DFT results

compound  space group  system  theory  remark  result
V7Mo3Cr2  I4/mmm, #139  -  r²SCAN  -  bulk modulus 161 GPa
IrCo5Pt2  Amm2  -  r²SCAN  -  spin polarisation near the Fermi level -34.73 %; largest spin moment on one atom 2.104 μB
amorphous germanium-antimony-selenium (6 at.% Ge, 24 at.% Sb and 70 at.% Se)  -  -  r2SCAN+rVV10  a learned potential made the glass  harmonic heat capacity (100 K) 0.208 J/(g K); harmonic heat capacity (150 K) 0.241 J/(g K); harmonic heat capacity (200 K) 0.257 J/(g K); harmonic heat capacity (250 K) 0.265 J/(g K); harmonic heat capacity (300 K) 0.269 J/(g K); harmonic heat capacity (400 K) 0.274 J/(g K)
C16H20O2P2  P21/c, #14  -  HSE  -  computed least direct gap 3.49 eV; computed band gap with spin-orbit coupling 3.40 eV
La3CSb  Pm-3m  -  PET-MAD-S 1.6 (machine-learned potential)  -  volume 27.6 Å³ per atom
normal spinel MgAl2O4  -  v_Al defect  r2SCAN with HSE06 band edges  -  transition level above valence band (-2/-3) 3.67 eV; transition level below conduction band (-2/-3) 3.50 eV
AgMoO2(PO4)  P21/c, #14  Cr_Mo defect, site 4e at 0.14 0.1 0.89  r2SCAN with HSE06 band edges  further charges may be stable  zero phonon line (electron capture at charge 0) 1.69 eV; relaxation energy (electron capture at charge 0) 0.72 eV; mean phonon energy (electron capture at charge 0) 79 meV; classical barrier to nonradiative capture (electron capture at charge 0) 0.32 eV; emission peak if radiative (electron capture at charge 0) 0.96 eV; emission width at 300 K (electron capture at charge 0) 0.59 eV
PtS  P42/mmc  (101) surface  r²SCAN  -  surface ionization energy 5.67 eV
melilite-type Ba2ZnGe2OS6  -  electron carriers  r2SCAN + spin-orbit coupling  -  Seebeck coefficient at 300 K (doping 1e+18 per cm³) -340 μV/K; Seebeck coefficient at 300 K (doping 1e+19 per cm³) -157 μV/K; Seebeck coefficient at 300 K (doping 1e+20 per cm³) -46 μV/K
Cu2BeSiTe4  I-4, #82  -  HSE  -  computed least direct gap 1.68 eV; computed band gap with spin-orbit coupling 1.15 eV
Co3PO7  R3m  -  SevenNet-0 (machine-learned potential)  not the ground state; without LO-TO splitting  highest zone-center phonon 885 cm⁻¹
KBiO2  C2/c, #15  +3% biaxial strain in the (010) plane  GGA-PBEsol  -  lowest optical phonon at the zone centre (negative if imaginary) 67.08 cm⁻¹; mean electronic relative permittivity 4.362; long-wavelength refractive index (mean over directions) 2.088
K3MnN3  C2/m, #12  -  r²SCAN  -  energy above hull 0.0 meV/atom; cohesive energy 3.19 eV/atom; density 2.88 g/cm³
Si5O(PO4)6  R-3, #148  H_i defect, in the growth that favours it most  r2SCAN with HSE06 band edges  -  formation energy with Fermi level at valence band top (charge +1) -1.94 eV; formation energy with Fermi level at valence band top (charge 0) 3.02 eV; formation energy with Fermi level at valence band top (charge -1) 6.73 eV
PtSi  P4/nmm, #129  -  r²SCAN  -  interband ε2 (3 eV) 16; interband ε2 (5 eV) 11
Pd5B2(100) [C2/c] on top of W(110) [Im-3m]  -  -  r2SCAN+rVV10  -  work of separation 4.43 J/m²; shortest distance across 2.24 Å; contact potential -0.182 eV